* FeMn₂AsO₈ (#71): r2SCAN+U magnetic moment 0.00 μB per formula unit
* CuFeAs₂O₆ (#146): DFT (PBEsol) (remark: another spin order may be lower) magnetic moment 2.95 μB/formula unit
* Nd2RuC4 (Ibam): r2SCAN meta-GGA (remark: 4f moments left out) total magnetic moment 0.00 μB/formula unit
* TiOF₂ (#152): r2SCAN+U total magnetic moment 0.00 μB/formula unit